Calculated properties

Compound & Symmetry & Method & Result \\
\hline
Rb$_{3}$YBi$_{2}$S$_{6}$ & No. 12 & r2SCAN shifted to the HSE06 gap + spin-orbit coupling & RI (long-wavelength limit) 2.59; optical dielectric constant 6.71; index of refraction at 589 nm 2.96; long-wavelength refractive-index anisotropy 0.248; optical anisotropy Δn (589 nm) 0.420; energy at which direct absorption first reaches 1 per micrometre 2.44 eV \\
C$_{8}$H$_{18}$Cu$_{2}$I$_{2}$N$_{2}$ & No. 14 & r2SCAN+rVV10 shifted to the HSE06 gap & RI (long-wavelength limit) 1.76; optical dielectric constant 3.10; index of refraction at 589 nm 1.80; long-wavelength refractive-index anisotropy 0.039; optical anisotropy Δn (589 nm) 0.045; V$_{d}$ 32 \\
Sr$_{2}$InTiS$_{5}$ & No. 36 & r2SCAN shifted to the HSE06 gap & RI (long-wavelength limit) 2.28; optical dielectric constant 5.20; index of refraction at 589 nm 2.39; long-wavelength refractive-index anisotropy 0.065; optical anisotropy Δn (589 nm) 0.125; energy at which direct absorption first reaches 1 per micrometre 2.53 eV \\
GaAlS$_{3}$ & No. 12 & r2SCAN+rVV10 shifted to the HSE06 gap & RI (long-wavelength limit) 2.33; optical dielectric constant 5.45; index of refraction at 589 nm 2.44; long-wavelength refractive-index anisotropy 0.142; optical anisotropy Δn (589 nm) 0.152; V$_{d}$ 17 \\